First-principles data

Compound & Space group & System & Functional & Mn²⁺ emission energy (r2SCAN+U) [eV] \\
\hline
O$_{9}$Ta$_{2}$Zn$_{4}$ & P$\bar{3}$c1 & ion: Mn2+ & r2SCAN+U, scaled to measurement & 1.69 \\
strontium zinc oxide (SrZnO$_{2}$) & Pnma & ion: Mn2+ & r2SCAN+U, scaled to measurement & 2.16 \\